According to r2SCAN+rVV10, indium gallium tin oxide (InGaSnO$_5$) (P2/m, monoclinic) has a magnetic moment per formula unit of 0.00 μB.
At the r2SCAN+rVV10 level, lanthanum bismuth oxide (LaBiO$_2$) (P-1, triclinic) shows a magnetic moment per formula unit of 0.00 μB.